Calculated properties

| Crystal | Symmetry | Theory | Result |
|---|---|---|---|
| LaTaON2 | Pmc21 | r²SCAN shifted to the HSE06 gap | calculated E<sub>onset</sub> − E<sub>g</sub> 0.58 eV; lowest photon energy with direct absorption coefficient α<sub>dir</sub> ≥ 10 μm⁻¹ 3.12 eV; direct absorption coefficient at 589 nm 0.00 per μm; maximum theoretical PV efficiency for a 0.5-micrometer-thick absorber (direct absorption only) 7.9 % |
| BaBiO<sub>2</sub>I | No. 63 | r²SCAN | electric field gradient V<sub>zz</sub> at I 5.31 ×10²¹ V/m²; I quadrupolar asymmetry parameter η<sub>Q</sub> 0.18; magnitude of the I quadrupole coupling constant 88.3 MHz; highest NQR transition frequency for I 26.3 MHz |
| Ti<sub>4</sub>In<sub>2</sub>Sn<sub>5</sub>Ge | No. 8 | PET-OMat-S (machine-learned potential) | heat of formation -0.2 eV/atom |
| Ag<sub>2</sub>ZnSiS<sub>2</sub>TeSe | No. 8 | DFT-LDA | heat of formation -0.4 eV/atom |